Computed values

optB88-vdW run on MgZr2Rh (P4mm, tetragonal), 3 GPa finished: DOS within ~0.2 eV of EF = 0.500 states/eV per atom, average band velocity magnitude at EF = 4.027 10⁵ m/s
TM run on V3PbC (Cmcm, orthorhombic) finished: DOS within ~0.2 eV of EF = 0.674 states/eV per atom
HSE06 run on TiVN (P4/nmm, tetragonal) finished: DOS within ~0.2 eV of EF = 0.316 states/eV per atom
HSE06 run on Mg6Ag2Ga (P-3m1, trigonal) finished: DOS within ~0.2 eV of EF = 0.241 states/eV per atom
WC run on MoPtAl2 (P4/mmm), -2% biaxial strain in the (001) plane finished: DOS within ~0.2 eV of EF = 0.767 states/eV per atom, average band velocity magnitude at EF = 3.017 10⁵ m/s
PBEsol run on LaSn2 (P-3m1, trigonal) finished: DOS within ~0.2 eV of EF = 0.707 states/eV per atom, average band velocity magnitude at EF = 5.265 10⁵ m/s, direction-averaged Drude plasma frequency = 4.917 eV, Drude plasma frequency for light polarized in the basal plane = 5.296 eV, c-axis Drude plasma frequency = 4.054 eV, (ρλ)_avg over directions = 13.42 10⁻¹⁶ Ω m²
rMS-RPBEl run on BaIr2B2 (Fddd, orthorhombic) finished: DOS within ~0.2 eV of EF = 0.219 states/eV per atom
r2SCAN+rVV10 run on Ta2CN (P3m1, trigonal), (0001) biaxial strain, ε = -2% finished: DOS within ~0.2 eV of EF = 0.530 states/eV per atom, average band velocity magnitude at EF = 3.833 10⁵ m/s, E_strained − E_unstrained = 10.51 meV per atom, average in-plane stress (σxx + σyy)/2 (tensile > 0) = -6.409 GPa
r2SCAN run on Ba2CoPO6 (Fm-3m, cubic) (remark: doubtful: the run may have ended in a false, metastable or unconverged electronic or spin state) finished: DOS within ~0.2 eV of EF = 0.450 states/eV per atom
HSE03 run on (100)-oriented AgInBi surface (Immm, orthorhombic), thickness t = 8.3 Å (remark: doubtful) finished: DOS within ~0.2 eV of EF = 0.375 states/eV per atom
HSE06 run on K2WOCl5 (I4mm) finished: DOS within ~0.2 eV of EF = 0.400 states/eV per atom
PBEsol run on YbMn2Ge2 (I4/mmm) (remark: doubtful) finished: DOS within ~0.2 eV of EF = 1.403 states/eV per atom
PBEsol run on Mg4La2PtAg (Amm2, orthorhombic) finished: DOS within ~0.2 eV of EF = 0.573 states/eV per atom, G_VRH = 26.93 GPa, Hill-averaged Young's modulus = 69.81 GPa, Poisson's ratio (Voigt–Reuss–Hill average) = 0.296, polycrystalline longitudinal sound velocity = 3.950 km s⁻¹, transverse sound velocity vt of the polycrystalline aggregate = 2.125 km s⁻¹
vdW-DF2 run on La4YSe5 (I4/mmm), (110) surface, 6.0 Å film finished: DOS within ~0.2 eV of EF = 0.521 states/eV per atom
rSCAN run on Sc3N2 (P-3m1, trigonal), (0001) biaxial strain, ε = +1.5% finished: DOS within ~0.2 eV of EF = 0.325 states/eV per atom
HSE06 run on (10-10)-oriented CoPdSb2 surface (P-3m1, trigonal), thickness t = 13.7 Å finished: DOS within ~0.2 eV of EF = 0.451 states/eV per atom
PBEsol run on TaIrCo2 (Amm2, orthorhombic) finished: DOS within ~0.2 eV of EF = 0.776 states/eV per atom
optB88-vdW run on NbPtSi (P63mc, hexagonal) finished: DOS within ~0.2 eV of EF = 0.738 states/eV per atom
r2SCAN run on MoAu6Zn (P4/mmm) finished: DOS within ~0.2 eV of EF = 0.380 states/eV per atom, spin polarisation of the electronic states near the Fermi level = -32.56 %, maximum spin magnetic moment on a single atom = 2.918 Bohr magnetons
optB88-vdW run on Sr2Si3Al5 (P-4m2, tetragonal) (remark: doubtful) finished: DOS within ~0.2 eV of EF = 0.368 states/eV per atom
PBEsol run on WNi7 (P-6m2) finished: DOS within ~0.2 eV of EF = 0.983 states/eV per atom
PBEsol+U run on Cu2SnO2Te (Imm2, orthorhombic) finished: DOS within ~0.2 eV of EF = 0.193 states/eV per atom
r2SCAN run on RbAg3F6 (Cmmm, orthorhombic) finished: DOS within ~0.2 eV of EF = 0.416 states/eV per atom
r2SCAN run on Hf3MoN4 (Pmm2, orthorhombic) finished: DOS within ~0.2 eV of EF = 0.367 states/eV per atom